DFT results

monoclinic hafnium oxide, sulfur–tungsten complex (S(O)–W(Hf))
functional: PBE0
remark: some electrons of S_O–W_Hf(-3) may be the host's own; some electrons of W_Hf(-3) may be the host's own; a level of S_O–W_Hf may be missing
pairing energy (S(O)^{×} + W(Hf)′′′ ⇌ (S(O)–W(Hf))′′′, positive if bound): 1.40 eV

rhombohedral perovskite lanthanum aluminate, calcium–vacancy complex (Ca(La)–V(O))
functional: DFT-HSE06
remark: a level of Ca_La–v_O may be missing
pairing energy (neutral pair from neutral constituents, positive if bound): 3.80 eV